First-principles data

According to r2SCAN meta-GGA, K₂LiBN₂ in I4/mmm, #139 has a ΔHf of -0.61 eV/atom. At the r2SCAN meta-GGA level, Ac2HAsO2 in Imm2 shows a ΔHf of -2.46 eV/atom. According to r²SCAN+rVV10, SnO₂ in C2/m, #12 (spin-restricted) has a ΔHf of -1.76 eV/atom. In experiments on SnO2 (tetragonal, P42/mnm), the formation enthalpy is -577.6 kJ/mol (298.15 K). At the r²SCAN+rVV10 level, Rb₂SiS₃ in C2/m, #12 shows a ΔHf of -1.32 eV/atom. According to r²SCAN+U, NiFeF₆ in P4/m, #83 has a ΔHf of -2.20 eV/atom. According to r2SCAN meta-GGA, SiPN₃ in C2/c, #15 has a ΔHf of -0.72 eV/atom. At the r2SCAN meta-GGA level, Ag2BaGeS4 in I-42m shows a ΔHf of -0.93 eV/atom. At the r²SCAN+rVV10 level, NbOI2 in P-1 shows a ΔHf of -1.47 eV/atom. According to r2SCAN meta-GGA, AcPtSb in P2₁3, #198 has a ΔHf of -1.21 eV/atom. According to r²SCAN+rVV10, BiBr in C2/m, #12 has a ΔHf of -0.53 eV/atom. At the r2SCAN meta-GGA level, BaSiO₃ in P2₁2₁2₁, #19 shows a ΔHf of -3.23 eV/atom. Measurements on BaSiO3 (P212121) find a formation enthalpy of -1608 kJ/mol, or -3.333 eV/atom (orthorhombic). According to r2SCAN meta-GGA, Li₂TiCl₄ in Imma, #74 has a ΔHf of -1.95 eV/atom. According to r²SCAN+rVV10, Hg₃BeTe₄ in P-43m, #215 has a ΔHf of -0.21 eV/atom. At the r²SCAN+rVV10 level, Ba3NbN3 in P63/m shows a ΔHf of -0.98 eV/atom. According to DFT (PBE), Mg₂NiCu in Fm-3m, #225 has a ΔHf of -0.11 eV/atom. At the DFT (PBEsol) level, C15 LaAl₂ shows a ΔHf of -0.51 eV/atom. Experiment gives it a formation enthalpy of -150.7 kJ/mol. At the SevenNet-0 (machine-learned potential) level, LaYTa₂O₈ in Cm, #8 shows a ΔHf of -3.21 eV/atom. According to r²SCAN+rVV10, In2TeSe2 in P61 has a ΔHf of -0.56 eV/atom. At the r2SCAN meta-GGA level, Ag₂ZrGe₂O₇ in P-1, #2 shows a ΔHf of -1.85 eV/atom. According to r²SCAN+rVV10, Cs2AgAlI6 in Fm-3m has a ΔHf of -1.06 eV/atom. At the DFT (PBEsol) level, In₂GaAsSb₂ in I-4m2, #119 shows a ΔHf of -0.11 eV/atom. At the DFT (PBEsol) level, ZrMoN₂ in P-6m2, #187 shows a ΔHf of -1.04 eV/atom. At the DFT (PBE) level, Co2C in Pnnm shows a ΔHf of 0.10 eV/atom. When it is measured, the formation enthalpy is 16.72 kJ/mol (298 K). According to r2SCAN meta-GGA, Ni2CdIn in Fm-3m has a ΔHf of -0.04 eV/atom. At the HSE06 hybrid DFT level, LiSrBi in P-6m2, #187 shows a ΔHf of -0.87 eV/atom. According to r2SCAN meta-GGA, SrTmTl₅Pb in Immm, #71 has a ΔHf of -0.27 eV/atom. According to rev-vdW-DF2, CNOF5 in P1 has a ΔHf of -1.38 eV/atom. According to r²SCAN+rVV10, HgCdS2 in Pmn21 has a ΔHf of -0.46 eV/atom. At the r2SCAN meta-GGA level, KLaNb₂O₇ in Amm2, #38 shows a ΔHf of -3.08 eV/atom. At the r2SCAN meta-GGA level, Cs4PbSn3 in Cc shows a ΔHf of -0.41 eV/atom. According to r2SCAN meta-GGA, K2LiFe3Se4 in C2/m has a ΔHf of -0.90 eV/atom. At the r²SCAN+U level, Y₂Mn₄O₇ in C2/m, #12 shows a ΔHf of -2.66 eV/atom.